First-principles data

compound; system; functional; transition level above valence band (+4/+3) [eV]; transition level below conduction band (+4/+3) [eV]; transition level above valence band (+1/0) [eV]; transition level below conduction band (+1/0) [eV]; transition level above valence band (0/-1) [eV]; transition level below conduction band (0/-1) [eV]
wurtzite ZnO; O-site C; r²SCAN with HSE06 band edges; 0.43; 2.09; 1.35; 1.18; 2.21; 0.32